As1 Ir1 S1 (space group Pca21) (at a temperature of 300 K) was studied in r2SCAN, where its a-axis lattice thermal conductivity of a single 100 nm grain equals 14 W/m·K, its b-axis κph within one 100 nm crystallite equals 12 W/m·K and its lattice contribution to the thermal conductivity along c within one grain of size 100 nm equals 14 W/m·K.
Within r2SCAN, Ga1 Mo1 Pt6 (space group P4/mmm) is found to have a N(EF) of 0.53 per eV per atom.
NiBi4 (space group P4/nbm) was studied in r2SCAN+rVV10, where its shortest Ni–Bi bond length equals 2.84 Å.
Within r2SCAN, a neutral scandium vacancy (V_Sc) in Ni5 Sc1 (space group P6/mmm) (Sc-rich chemical potentials) is found to have an E_f (unrelaxed) of 4.89 eV and a ΔM_tot of 2 Bohr magnetons.
An aluminum substitutional on tin (Al_Sn) in Ag2 Cd1 S3 Se1 Sn1 (space group Cm) (Δμ at the growth limit of lowest defect ΔHf) was studied in r2SCAN+rVV10 with HSE06 band edges, where its defect formation energy at the valence band maximum (q = +1) equals 1.77 eV, its defect formation energy at the valence band maximum (q = 0) equals 1.05 eV and its defect formation energy at the valence band maximum (q = -1) equals 1.11 eV.
Within r2SCAN, Al3 Ge3 Hf2 (space group P-4m2) is found to have a Hf 5d partial density of states at the Fermi level per eV per Hf atom of 0.58, an Al 3p partial density of states at the Fermi level per eV per Al atom of 0.16, a Ge 4s partial density of states at the Fermi level per eV per Ge atom of 0.072 and a Ge 4p partial density of states at the Fermi level per eV per Ge atom of 0.27.
Within r2SCAN, O6 Ru2 Sr1 (space group P-31m) is found to have a formation enthalpy of -1.58 eV/atom.
Within LDA, an antimony substitutional on sulfur (Sb_S) (site 2 of 2) in In3 S6 Sc1 (space group R3) (substituted fraction x = 1/18) (remark: doubtful: it includes the strain energy of another functional's geometry) is found to have an energy of substitution of 2.73 eV.